DFT results

* Ag3V4O12 (P1): r²SCAN ΔHf -1.89 eV per atom
* orthorhombic Cr3TiW2 (Amm2): HSE ΔHf 0.55 eV per atom
* SrLu2Se4 (Fd-3m): r²SCAN ΔHf -2.10 eV per atom
* tetragonal BaSr3Zn2 (P4mm): LDA ΔHf -0.12 eV per atom
* La2ScTiS6 (P21/c): r²SCAN ΔHf -2.22 eV per atom
* rhombohedral Al3As2In2Sb3 (R3m): AM05 ΔHf -0.13 eV per atom
* orthorhombic NbSn2 (Fddd): GGA-PBEsol ΔHf -0.19 eV per atom
* orthorhombic Au3Ta (Pmmn): r²SCAN ΔHf -0.01 eV per atom
* ScMoN3 (Pmc21): r2SCAN+SOC ΔHf -0.95 eV per atom
* monoclinic Al2F8Ta (C2/m): r2SCAN+rVV10 ΔHf -2.92 eV per atom
* monoclinic F2HgMn (C2/m): GGA-PBEsol ΔHf -1.50 eV per atom
* RhGe2 (I4/mcm): optB88-vdW ΔHf -0.19 eV per atom
* trigonal HgPbS2 (P3m1): SevenNet-0 (machine-learned potential) ΔHf -0.27 eV per atom
* trigonal Al6As5P (P3m1): r²SCAN ΔHf -0.64 eV per atom
* monoclinic Cu2Ni7 (C2/m): MACE-MPA-0 (machine-learned potential) ΔHf 0.03 eV per atom
* orthorhombic Cu2GeSe3: HSE (remark: doubtful: it includes the strain energy of another functional's geometry) ΔHf -0.35 eV per atom; vs observed: formation enthalpy = -174.5 kJ/mol (298 K, EMF)
* orthorhombic AlLa8MgNi2 (Imm2): r²SCAN ΔHf -0.21 eV per atom
* monoclinic N6Na3Np2Pa (C2/m): r²SCAN ΔHf -1.23 eV per atom
* monoclinic Al3Ga4N5P2 (Cm): HSE (remark: doubtful: it includes the strain energy of another functional's geometry) ΔHf -0.60 eV per atom
* Cs2NaLiZn2O4 (Cm): PBEsol+D3(BJ) (remark: doubtful: it includes the strain energy of another functional's geometry) ΔHf -1.48 eV per atom
* tetragonal AlMoNbTi (P4mm): r²SCAN ΔHf -0.32 eV per atom
* triclinic C28H14F10N4 (P-1): r2SCAN+rVV10 ΔHf -0.27 eV per atom
* cubic Ba2O6PdPo (Fm-3m): r²SCAN ΔHf -1.81 eV per atom
* orthorhombic Mg3Se4Zn (Pmn2_1): r2SCAN+rVV10 ΔHf -1.29 eV per atom
* tetragonal Ag12CuIn3 (P4/mmm): GGA-PBEsol ΔHf -0.03 eV per atom
* trigonal Am2O6Th (P-3m1): r²SCAN ΔHf -3.43 eV per atom
* trigonal BaCu2GeS4 (P3_121): r²SCAN ΔHf -0.96 eV per atom
* rhombohedral Ca4N8Pu3Ti (R-3m): r²SCAN ΔHf -1.45 eV per atom
* CdPbHg4Se2Te4 (C2): GGA-PBEsol ΔHf -0.18 eV per atom
* Ta3RuN (Cmcm): r²SCAN ΔHf -0.71 eV per atom
* monoclinic CaTe4ThTl2 (P2/m): r2SCAN+rVV10 ΔHf -1.16 eV per atom
* monoclinic Hf2Mo (C2/m): HSE ΔHf -0.02 eV per atom